SnSeTe (P3m1); PBE+D3(BJ); cell volume (3 atoms) 81.40 Å³; volume per atom 27.13 Å³
YAu4CuGa2 (P4/mmm); r²SCAN+SOC; unit cell volume (Z = 1) 141.1 Å³
orthorhombic La3P2S (Immm, no. 71); OFR2; volume of the unit cell 314.7 Å³; number of atoms in the cell 12
half-Heusler NiHfSi; MACE-MPA-0 (machine-learned potential); unit cell volume (Z = 4) 191.7 Å³; volume per atom 15.98 Å³
orthorhombic V4O9 (Pnma, no. 62); HISS; conventional cell volume (Z = 4) 608.7 Å³
tetragonal Au2LiNaSe2 (P4mm, no. 99); PET-OMat-S (machine-learned potential); unit cell volume 125.9 Å³; number of atoms in the cell 6
tetragonal AlMnW (I4mm, no. 107); LDA; cell volume V 77.99 Å³; number of formula units Z 2
monoclinic NiCsAsF6 (C2, no. 5); r²SCAN+U; conventional cell volume (18 atoms) 326.7 Å³
orthorhombic Nb3HfO8 (Immm, no. 71); MACE-MPA-0 (machine-learned potential); unit cell volume 297.7 Å³; number of formula units Z 2
hexagonal bismuth tellurium chloride (P6_3mc, no. 186); HSE; conventional cell volume (Z = 2) 216.7 Å³
stishovite (SiO2) (P42/mnm); BKS (force field); unit-cell volume 45.75 Å³; number of atoms in the cell 6; volume per atom 7.625 Å³
orthorhombic VCaSi2O7 (Cmcm, no. 63); PBE+U; unit cell volume (Z = 4) 542.1 Å³
orthorhombic WNbO4 (Cmmm, no. 65); PET-MAD-S 1.6 (machine-learned potential); unit cell volume (12 atoms) 136.3 Å³
rocksalt thallous chloride (Fm-3m, no. 225); PBE+SOC; volume of the unit cell (Z = 4) 276.3 Å³
EuCo2Sb2 (I4/mmm); GGA-PBEsol; cell volume V 195.1 Å³; number of formula units Z 2
tetragonal tribarium silicate (I4/mcm, no. 140); r²SCAN; volume of the unit cell (36 atoms) 600.5 Å³
monoclinic CuInO5As (C2/c, no. 15); r²SCAN; cell volume (Z = 4) 406.4 Å³
cubic CdLi2Si (F-43m, no. 216); r²SCAN; cell volume V (Z = 4) 254.6 Å³
TaAg2Al5 (Pmma); r²SCAN; volume of the conventional unit cell (16 atoms) 257.9 Å³
orthorhombic ScLa2Ge2 (Immm, no. 71); r²SCAN; unit cell volume 265.5 Å³; number of formula units Z 2
Sc4IrZn2Al (R-3m); r²SCAN; unit cell volume (hexagonal axes) 434.6 Å³; number of atoms in the cell 24
monoclinic Ti2CN (Cm, no. 8); GGA-PBEsol; unit cell volume (Z = 6) 230.1 Å³
trigonal BiInAu2Sn (P3m1, no. 156); r²SCAN+rVV10; conventional cell volume 275.4 Å³; number of atoms in the cell 10
Cs4STe (R-3m); PET-OMat-S (machine-learned potential); volume of the unit cell (hexagonal axes) 962.5 Å³; number of atoms in the cell 18